First-principles data

When monoclinic potassium hexabromotellurate (space group P21/c, #14) is calculated with r²SCAN+rVV10, the volume of the unit cell is 594.4 Å³ and the number of atoms in the cell is 18.
We ran PET-OMat-S (machine-learned potential) on TaCo5 (space group Cmmm, #65) and found that its volume of the unit cell is 140.8 Å³, its number of formula units Z is 2 and its volume per atom is 11.73 Å³.
When Zr2PdSe6 (space group C2/m, #12) is calculated with PET-OMAD-S (machine-learned potential), the volume of the unit cell is 377.8 Å³ and the number of formula units Z is 2.
We ran DFT (r2SCAN) on CdTi2SnO6 (space group R-3) and found that its volume of the unit cell (hexagonal axes) is 849.0 Å³ and its number of atoms in the cell is 60.
When Mn6GaAgN2 (space group Fm-3m, #225) is calculated with PET-OMat-S (machine-learned potential), the volume of the unit cell is 486.2 Å³ and the number of atoms in the cell is 40.
When Ba2Cu2PBiO (space group Cm, #8) is calculated with SevenNet-0 (machine-learned potential), the volume of the unit cell (14 atoms) is 357.4 Å³.
When InGaAl2P4 (space group P3m1, #156) is calculated with DFT (r2SCAN), the volume of the unit cell (8 atoms) is 173.3 Å³.
We ran PET-OMAD-S (machine-learned potential) on InGaO3 (space group Cm) and found that its volume of the unit cell is 239.9 Å³, its number of atoms in the cell is 20 and its volume per atom is 11.99 Å³.